Calculated properties

Task: estimate the MACE-MPA-0 (machine-learned potential) result for GaIn2N5Sc2 (Cm, No. 8).
Answer: cell volume 234.4 Å³, number of formula units Z 2 and volume per atom 11.72 Å³

Q: What does r2SCAN-L give for AlCdMgSc (I4/mmm, No. 139)?
A: The cell volume (16 atoms) is 319.9 Å³ and the volume per atom is 19.99 Å³.

Q: What does DFT (PBE) give for Lu2O3 (R-3c)?
A: The cell volume (hexagonal axes) is 418.2 Å³ and the number of formula units Z is 6.

Q: What does DFT (PBE) give for V3Mn (Cmmm)?
A: The cell volume is 101.2 Å³ and the number of atoms in the cell is 8.

Task: estimate the DFT (PBEsol) result for NbNiSi2Ta (Cm, No. 8).
Answer: cell volume 139.0 Å³, number of formula units Z 2 and volume per atom 13.90 Å³

Q: What does r2SCANh give for Cd3Hg8RuTe12 (P1, No. 1)?
A: The cell volume is 828.0 Å³, the number of atoms in the cell is 24 and the volume per atom is 34.50 Å³.

Task: estimate the r2SCAN meta-GGA result for CdH12O9Te (R3, No. 146).
Answer: cell volume (hexagonal axes) 653.3 Å³ and number of formula units Z 3

Q: What does r2SCAN meta-GGA give for Mg3O8Ta2 (C2/c, No. 15)?
A: The cell volume is 640.1 Å³, the number of atoms in the cell is 52 and the volume per atom is 12.31 Å³.

Task: estimate the r2SCAN meta-GGA result for AlCa2O6V (R-3, No. 148).
Answer: cell volume (hexagonal axes) 307.8 Å³ and number of atoms in the cell 30

Q: What does HSE06 hybrid DFT give for Ba4Ga3Si5 (P3m1, No. 156)?
A: The cell volume is 314.8 Å³ and the number of atoms in the cell is 12.

Q: What does r2SCAN+rVV10 give for A7 antimony?
A: The cell volume (hexagonal axes) is 184.0 Å³ and the number of atoms in the cell is 6.

Task: estimate the r2SCAN meta-GGA result for B3Cr5 (I4/mcm, No. 140).
Answer: cell volume (Z = 4) 288.6 Å³

Task: estimate the HSE06 hybrid DFT result for AgMgPd2 (Fm-3m, No. 225).
Answer: cell volume (16 atoms) 256.3 Å³

Task: estimate the r2SCAN meta-GGA result for O6PtSSr (P312, No. 149).
Answer: cell volume 111.8 Å³, number of formula units Z 1 and volume per atom 12.42 Å³

Q: What does r2SCAN+rVV10 give for CdSnGe2Cl8 (P-1)?
A: The cell volume is 325.8 Å³ and the number of atoms in the cell is 12.

Q: What does DFT (PBE) give for calcium copper oxychloride (Ca2CuO2Cl2) (I4/mmm, No. 139)?
A: The cell volume (14 atoms) is 232.9 Å³ and the volume per atom is 16.64 Å³.

Q: What does r2SCAN meta-GGA give for B2H8Zn (I4122, No. 98)?
A: The cell volume (44 atoms) is 574.2 Å³ and the volume per atom is 13.05 Å³.

Q: What does r2SCAN meta-GGA give for S2Sc4SeZn (P2/m, No. 10)?
A: The cell volume is 152.4 Å³, the number of atoms in the cell is 8 and the volume per atom is 19.05 Å³.

Q: What does PET-OMat-S+D3(BJ) (machine-learned potential) give for hexagonal CsVCl3 (P63/mmc) (remark: not the ground state)?
A: The cell volume (10 atoms) is 275.5 Å³ and the volume per atom is 27.55 Å³.

Q: What does DFT (PBEsol) give for PtTi5 (Cmmm, No. 65)?
A: The cell volume (12 atoms) is 190.4 Å³.

Task: estimate the PET-OMAD-S (machine-learned potential) result for Ge5La (Immm, No. 71).
Answer: cell volume (Z = 2) 243.9 Å³

Q: What does PBE+U give for MnO6Sr2Tl2 (I4/mmm, No. 139)?
A: The cell volume is 330.7 Å³ and the number of formula units Z is 2.

Task: estimate the r2SCAN+U result for triclinic FeVO4 (P-1).
Answer: cell volume (36 atoms) 468.0 Å³ and volume per atom 13.00 Å³

Q: What does r2SCAN meta-GGA give for wurtzite magnesium sulfide?
A: The cell volume is 90.82 Å³ and the number of atoms in the cell is 4.

Q: What does r2SCAN meta-GGA give for Cm6NiSb2 (P-62m, No. 189)?
A: The cell volume is 253.3 Å³ and the number of atoms in the cell is 9.

Q: What does r2SCAN meta-GGA give for HO4Tb3 (P-6m2, No. 187)?
A: The cell volume (Z = 2) is 219.2 Å³.

Task: estimate the PET-MAD-S 1.6 (machine-learned potential) result for magnesium cyanamide (MgCN2) (R-3m, No. 166).
Answer: cell volume (hexagonal axes) 130.6 Å³, number of formula units Z 3 and volume per atom 10.89 Å³

Task: estimate the r2SCAN meta-GGA result for CaSnTeO6 (P312).
Answer: cell volume (Z = 1) 121.0 Å³

Task: estimate the r2SCAN+rVV10 result for 2H-tungsten diselenide.
Answer: cell volume 124.0 Å³ and number of formula units Z 2

Task: estimate the r2SCAN meta-GGA result for skutterudite iridium triantimonide.
Answer: cell volume 811.2 Å³ and number of formula units Z 8

Task: estimate the MACE-MPA-0 (machine-learned potential) result for AlB4V (Pmmm, No. 47).
Answer: cell volume (Z = 1) 48.56 Å³ and volume per atom 8.093 Å³

Q: What does DFT (PBEsol) give for HfO6Pb2Sn (P4mm, No. 99)?
A: The cell volume is 138.6 Å³, the number of formula units Z is 1 and the volume per atom is 13.86 Å³.